First-principles data

Task: estimate the r2SCAN+rVV10 result for tin hexathiohypodiphosphate in #148.
Answer: monolayer EA 4.08 eV, geometric thickness of one layer (without vdW radii) 3.33 Å, lattice strain on going from bulk to free-standing monolayer 0.0 %, bulk interlayer spacing 6.40 Å and shortest interatomic distance between layers 3.68 Å

Q: What does r2SCAN+rVV10 give for Tl2UO2S2 in #12?
A: The monolayer EA is 3.98 eV, the geometric thickness of one layer (without vdW radii) is 4.15 Å, the bulk interlayer spacing is 6.55 Å and the shortest interatomic distance between layers is 3.34 Å.

Q: What does r2SCAN+rVV10 give for BaPb2(BO3)2 in #147?
A: The monolayer EA is 1.07 eV, the geometric thickness of one layer (without vdW radii) is 5.97 Å, the lattice strain on going from bulk to free-standing monolayer is -0.2 %, the bulk interlayer spacing is 8.52 Å and the shortest interatomic distance between layers is 3.78 Å.

Q: What does r2SCAN+rVV10 give for ZrGeTeSe3 in #36?
A: The monolayer EA is 3.95 eV, the geometric thickness of one layer (without vdW radii) is 7.51 Å, the bulk interlayer spacing is 7.69 Å and the shortest interatomic distance between layers is 3.48 Å.

Q: What does r2SCAN+rVV10 give for tungsten(IV) selenide in #187?
A: The monolayer EA is 3.64 eV, the geometric thickness of one layer (without vdW radii) is 3.33 Å, the lattice strain on going from bulk to free-standing monolayer is 0.0 %, the bulk interlayer spacing is 7.19 Å and the shortest interatomic distance between layers is 3.85 Å.

Task: estimate the r2SCAN+rVV10 result for InTeI in P21/c.
Answer: monolayer EA 4.05 eV, geometric thickness of one layer (without vdW radii) 4.87 Å, bulk interlayer spacing 7.19 Å and shortest interatomic distance between layers 4.04 Å